Task: estimate the r2SCAN meta-GGA result for Ni4In (space group Imma, #74).
Answer: volume of the conventional unit cell 246.8 Å³, number of atoms in the cell 20 and volume per atom 12.34 Å³